Computed values

r2SCAN+U gives Na2ZnCoF6 in P21/c a calculated bandgap of 4.0 eV.

HSE gives Ga3BNAs3 in Pmm2 a calculated bandgap of 0.2 eV.

HSE predicts that CdLiKO2 in C2/m has a calculated bandgap of 2.8 eV.

HSE gives OsCa2Na2O6 in C2/m a calculated bandgap of 1.6 eV.